First-principles data

## Ca1 In1 Pt4 [F-43m]
r2SCAN results
remark: metallic, and in good metals electrons carry most of the heat
B/G: 3.05
longitudinal speed of sound: 4.00 km/s
shear wave velocity: 1.91 km/s
mean sound speed: 2.15 km/s
θ_Debye: 243 K
amorphous limit of the lattice thermal conductivity: 0.63 W/m-K

## Pd9Al2Sb [P4/mmm]
r2SCAN results
remark: metallic, and in good metals electrons carry most of the heat
B/G: 3.26
longitudinal speed of sound: 4.87 km/s
shear wave velocity: 2.27 km/s
mean sound speed: 2.56 km/s
θ_Debye: 309 K
amorphous limit of the lattice thermal conductivity: 0.86 W/m-K

## Ag1 S2 Ti1 [P6_3/mmc]
r2SCAN results
remark: metallic, and in good metals electrons carry most of the heat
B/G: 3.06
longitudinal speed of sound: 4.86 km/s
shear wave velocity: 2.32 km/s
mean sound speed: 2.60 km/s
θ_Debye: 289 K
amorphous limit of the lattice thermal conductivity: 0.74 W/m-K

## SrNiP [Cmce]
r2SCAN results
remark: metallic, and in good metals electrons carry most of the heat
B/G: 2.02
longitudinal speed of sound: 5.19 km/s
shear wave velocity: 2.84 km/s
mean sound speed: 3.16 km/s
θ_Debye: 344 K
amorphous limit of the lattice thermal conductivity: 0.81 W/m-K

## Ge4 Mn4 Y3 [Immm]
r2SCAN results
remark: metallic, and in good metals electrons carry most of the heat
B/G: 1.33
longitudinal speed of sound: 5.31 km/s
shear wave velocity: 3.26 km/s
mean sound speed: 3.59 km/s
θ_Debye: 401 K
amorphous limit of the lattice thermal conductivity: 0.93 W/m-K

## Cu1 Ir3 Mg4 [I4/mmm]
r2SCAN results
remark: metallic, and in good metals electrons carry most of the heat
B/G: 2.22
longitudinal speed of sound: 4.56 km/s
shear wave velocity: 2.42 km/s
mean sound speed: 2.71 km/s
θ_Debye: 328 K
amorphous limit of the lattice thermal conductivity: 0.87 W/m-K

## disilicon hexabromide (SiBr3) [C2/m]
r2SCAN+rVV10 results
B/G: 1.60
longitudinal speed of sound: 2.19 km/s
shear wave velocity: 1.28 km/s
mean sound speed: 1.42 km/s
θ_Debye: 132 K
amorphous limit of the lattice thermal conductivity: 0.26 W/m-K

## Li8 N2 Te1 [I4_1md]
r2SCAN results
B/G: 1.27
longitudinal speed of sound: 6.20 km/s
shear wave velocity: 3.84 km/s
mean sound speed: 4.24 km/s
θ_Debye: 553 K
amorphous limit of the lattice thermal conductivity: 1.5 W/m-K